First-principles data

Task: estimate the r2SCAN result for Sr7HfN6 (space group Pbcn).
Answer: nearest neighbours (Hf–N) 2.05 Å and nearest neighbours (Sr–N) 2.49 Å

Q: What does r²SCAN+U+rVV10 give for CoTcO4Cl (space group P-1)?
A: The nearest neighbours (Tc–O) is 1.68 Å, the nearest neighbours (Co–O) is 2.05 Å and the nearest neighbours (Co–Cl) is 2.34 Å.

Q: What does r2SCAN give for Na3Pb2NpS6 (space group C2/m)?
A: The nearest neighbours (Np–S) is 2.60 Å, the nearest neighbours (Na–S) is 2.85 Å and the nearest neighbours (Pb–S) is 2.93 Å.

Q: What does r²SCAN+rVV10 give for β-GaS (space group P63/mmc)?
A: The nearest neighbours (Ga–S) is 2.33 Å.

Q: What does r²SCAN+rVV10 give for RbCl3 (space group Pnma)?
A: The nearest neighbours (Cl–Cl) is 2.19 Å and the nearest neighbours (Rb–Cl) is 3.20 Å.

Q: What does r²SCAN+rVV10 give for Na3Ce2ScSe6 (space group C2/m)?
A: The nearest neighbours (Sc–Se) is 2.76 Å, the nearest neighbours (Ce–Se) is 2.95 Å and the nearest neighbours (Na–Se) is 2.96 Å.

Q: What does r2SCAN give for ZrNiAuAl (space group P6_3mc)?
A: The nearest neighbours (Ni–Al) is 2.51 Å, the nearest neighbours (Au–Al) is 2.62 Å and the nearest neighbours (Zr–Au) is 2.80 Å.

Task: estimate the r²SCAN+U result for BaEu2CoO5 (space group Immm).
Answer: nearest neighbours (Co–O) 1.89 Å, nearest neighbours (Eu–O) 2.33 Å and nearest neighbours (Ba–O) 2.94 Å

Q: What does r2SCAN give for Sc2FeRh (space group P4/mmm)?
A: The nearest neighbours (Sc–Rh) is 2.77 Å and the nearest neighbours (Sc–Fe) is 2.81 Å.

Task: estimate the r2SCAN result for Ca5Pt2Ag2 (space group Cmce).
Answer: nearest neighbours (Pt–Pt) 2.76 Å, nearest neighbours (Ca–Pt) 2.97 Å and nearest neighbours (Ca–Ag) 3.13 Å

Q: What does r2SCAN give for LiHP2O6 (space group C2/c)?
A: The nearest neighbours (H–O) is 1.19 Å, the nearest neighbours (P–O) is 1.46 Å and the nearest neighbours (Li–O) is 1.87 Å.

Q: What does r2SCAN give for NiAu7 (space group Fm-3m)?
A: The nearest neighbours (Au–Au) is 2.87 Å and the nearest neighbours (Ni–Au) is 2.87 Å.

Q: What does r2SCAN give for Ra2SrPaO6 (space group C2/m)?
A: The nearest neighbours (Pa–O) is 2.15 Å, the nearest neighbours (Sr–O) is 2.45 Å and the nearest neighbours (Ra–O) is 2.79 Å.

Q: What does r²SCAN+U give for KFe2Mo2O10H3 (space group C2/m)?
A: The nearest neighbours (O–H) is 0.97 Å, the nearest neighbours (Mo–O) is 1.73 Å, the nearest neighbours (Fe–O) is 2.06 Å and the nearest neighbours (K–O) is 2.69 Å.

Task: estimate the r2SCAN result for MnTh2N4 (space group I4/mmm).
Answer: nearest neighbours (Mn–N) 1.90 Å and nearest neighbours (Th–N) 2.37 Å

Task: estimate the r2SCAN result for La4CoSnSb (space group Cmcm).
Answer: nearest neighbours (La–Co) 2.50 Å, nearest neighbours (La–Sn) 3.27 Å and nearest neighbours (La–Sb) 3.31 Å

Task: estimate the r2SCAN result for V3MnIr6 (space group P2_1/m).
Answer: nearest neighbours (V–Ir) 2.60 Å, nearest neighbours (Ir–Ir) 2.65 Å and nearest neighbours (Mn–Ir) 2.65 Å

Task: estimate the r2SCAN result for La5Sc4Ag4 (space group I4/m).
Answer: nearest neighbours (Sc–Ag) 2.76 Å and nearest neighbours (La–Ag) 3.12 Å

Task: estimate the r2SCAN result for ScW (space group P4/nmm).
Answer: nearest neighbours (W–W) 2.67 Å and nearest neighbours (Sc–W) 2.89 Å

Q: What does r2SCAN give for Cu5Al (space group P-62m)?
A: The nearest neighbours (Cu–Cu) is 2.55 Å and the nearest neighbours (Cu–Al) is 2.56 Å.

Task: estimate the r2SCAN result for Sr4MgNb3O12 (space group Im-3m).
Answer: nearest neighbours (Nb–O) 1.95 Å, nearest neighbours (Mg–O) 2.07 Å and nearest neighbours (Sr–O) 2.84 Å

Task: estimate the r2SCAN result for La2Pt2Ag3 (space group C2/m).
Answer: nearest neighbours (Pt–Pt) 2.76 Å, nearest neighbours (Ag–Ag) 2.81 Å, nearest neighbours (Pt–Ag) 2.83 Å and nearest neighbours (La–Pt) 2.89 Å

Task: estimate the r2SCAN result for eta-Mo3Fe3N.
Answer: nearest neighbours (Mo–N) 2.11 Å and nearest neighbours (Fe–Fe) 2.41 Å

Q: What does r2SCAN give for Na2TmSbS4 (space group P2/m)?
A: The nearest neighbours (Tm–S) is 2.71 Å, the nearest neighbours (Sb–S) is 2.75 Å and the nearest neighbours (Na–S) is 2.88 Å.